Computed values

compound & symmetry & system & theory & remark & result \\
\hline
wolframite-type ScNbO4 & P2/c & (010) surface, on: cation & r2SCAN meta-GGA & - & H$_{2}$O adsorption energy at a metal or metalloid cation site -1.07 eV; NH$_{3}$ adsorption energy at a metal or metalloid cation site -1.09 eV; E$_{ads}$(H$_{2}$O) − E$_{ads}$(NH$_{3}$) on a metal or metalloid ion 0.02 eV \\
InZn$_{3}$La$_{2}$ & Fmmm, orthorhombic & - & r2SCAN meta-GGA & - & Drude plasma energy ħΩ_p 2.77 eV; rms band velocity at the Fermi level 3.36 ×10⁵ m/s; product of resistivity and mean free path 23.6 ×10⁻¹⁶ Ω m²; minimum unscreened plasma frequency 2.66 eV; ħω_p (max) 2.91 eV; product of resistivity and electron mean free path along the most favourable axis 20.7 ×10⁻¹⁶ Ω m² \\
NiLuO$_{3}$ & P2$_{1}$/c, monoclinic & - & r²SCAN+U & - & B/G 2.19; longitudinal sound velocity 5.97 km/s; transverse wave speed c$_{T}$ 3.18 km/s; v$_{m}$ 3.55 km/s; Debye temperature θ$_{D}$ 486 K; minimum lattice thermal conductivity 1.5 W/mK \\
amorphous Ti51Te49 oxide & - & - & r²SCAN+rVV10 & a learned potential made the glass; this method failed its lab check; its conductivities tend to be low & Allen-Feldman thermal conductivity at 600 K 0.849 W/mK \\